Simulation summary

ZrMnIr₂ (P4/mmm) by r2SCAN -> E above hull 0.0 meV atom⁻¹, E_coh per atom 6.57 eV/atom, density of states at the Fermi level 0.29 per eV per atom, unrenormalized Sommerfeld coefficient γ_0 2.76 mJ/(mol K²), ρ_calc 13.94 g/cm³, formation enthalpy with spin-orbit coupling -0.763 eV/atom
AgCo₈ (I4/mmm) by PBEsol+DMFT -> Sommerfeld parameter γ 156.87 mJ/(mol K²)
amorphous Si61Ti30Nb9 oxide by r2SCAN+rVV10 (remark: a learned potential made the glass) -> phonon entropy at room temperature 1.94 k_B per atom, zero point energy E_ZP 92.6 meV atom⁻¹
SrIrSn (C2/m) by r2SCAN -> E above hull 40 meV atom⁻¹, E_coh per atom 4.62 eV/atom, density of states at the Fermi level 0.36 per eV per atom, unrenormalized Sommerfeld coefficient γ_0 2.52 mJ/(mol K²), ρ_calc 8.35 g/cm³, formation enthalpy with spin-orbit coupling -0.547 eV/atom
Co3Ni3Pd2 (Pmmm) by PBEsol+DMFT -> Sommerfeld parameter γ 250.08 mJ/(mol K²)
GaTi₄Se₈ (R3̄m) by r2SCAN -> E above hull 41 meV atom⁻¹, E_coh per atom 4.41 eV/atom, density of states at the Fermi level 0.38 per eV per atom, unrenormalized Sommerfeld coefficient γ_0 11.6 mJ/(mol K²), ρ_calc 4.94 g/cm³
Rh₃CoRu₄ (P2/m) by PBEsol+DMFT -> Sommerfeld parameter γ 32.680 mJ/(mol K²)
FeZr4Se8 (C2/m) by r2SCAN -> E above hull 49 meV atom⁻¹, E_coh per atom 5.07 eV/atom, density of states at the Fermi level 0.32 per eV per atom, unrenormalized Sommerfeld coefficient γ_0 9.6 mJ/(mol K²), ρ_calc 5.72 g/cm³